First-principles data

DFT-r2SCAN predicts that orthorhombic AlDy in Pbcm, No. 57 has a resistivity at 300 K of 72 μΩ cm.